Computed values

Crystal; Symmetry; Case; Theory; Remark; Result; lab value
Bi3NbO7; C2221; +2.4% biaxial strain in the (010) plane; TM; -; theoretical E_g^dir 2.160 eV; -
VCo2Si; P63/mmc; double counting: fixed, bands: r2scan, kelvin: 600; r2SCAN+DMFT at 600 K with a fixed double counting; -; magnetic-ion contribution to the states at the poorer edge of the DMFT gap (0 if there is no gap or a wide band sets it) 0.00 %; -
Co5Mn6Ge; Cmmm; -; r2SCAN; -; "N_3d(E_F) of Mn in states/(eV·Mn atom) 0.53; N_3d(E_F) of Co in states/(eV·Co atom) 0.50; N_4s(E_F) of Ge in states/(eV·Ge atom) 0.027; N_4p(E_F) of Ge in states/(eV·Ge atom) 0.15"; -
SbNSe; P21/c; -; HSE06; -; "theoretical minimum direct band gap 2.13 eV; theoretical E_g^SOC 1.69 eV; theoretical SOC-corrected minimum direct gap 2.10 eV"; -
delafossite silver chromite; -; 300 K; r2SCAN+U; -; "force from third-order IFCs as % of that from second-order IFCs at classical thermal displacements 15; percent of heat-carrying phonon scattering due to four-phonon processes 14; Wigner coherence term as a percentage of total κ_L 0.00"; -
niobium tin carbide MAX phase; -; -; r2SCAN; -; "shear elastic modulus 83.5 GPa; elastic modulus 215 GPa"; Young's modulus = 216 GPa (211 MAX phase)
PuLaCs2Se4; P2/m; -; r2SCAN+rVV10 shifted to the HSE06 gap; -; "theoretical E_onset − E_g 0.51 eV; direct absorption onset at α = 10 μm⁻¹ 3.61 eV; coefficient of direct absorption for 589 nm light 0.031 per μm; maximum theoretical PV efficiency for a 0.5-micrometer-thick absorber (direct absorption only) 11.4 %"; -
ScCo2IrB; P4/mmm; -; r2SCAN; -; "Sc 3d PDOS per atom integrated over occupied states 1.8; occupied Sc 3d band centre relative to E_F -2.78 eV; Co 3d PDOS per atom integrated over occupied states 7.8; occupied Co 3d band centre relative to E_F -2.33 eV; Ir 5d PDOS per atom integrated over occupied states 8.0; occupied Ir 5d band centre relative to E_F -3.64 eV"; -
Nd2O2Te (neodymium oxytelluride); I4/mmm; 300 K; r2SCAN; -; "lattice thermal conductivity (κ_l) along [100] 9.0 W/(m K); LTC along the b-axis 9.0 W/(m K); κ_L along c 3.1 W/(m K)"; -
Heusler SnAg2Li; -; -; r2SCAN; -; "real part of the dielectric function at 633 nm 2.3; imaginary permittivity ε″ at 633 nm 3.8"; -
amorphous Si3N4; -; Rh on Si's site, mean over sites; HSE06; "this method missed its lab check in oxides; a learned potential made the glass"; "vertical defect level above E_v, charge state -3 to -2 2.11 eV; E_CBM − ε_vert(-3→-2) 2.09 eV"; -
VHfS4; P-3m1; -; rVV10; -; "density of states within about 0.2 eV of the Fermi energy 0.326 states/eV per atom; spin polarization near the Fermi level 90.71 %; maximum local spin moment 1.131 μ_B; MAE (positive for easy axis) -0.008 meV/atom; MAE density (easy axis if positive) -0.066 MJ/m³; local orbital moment on the most magnetic species -0.014 μ_B"; -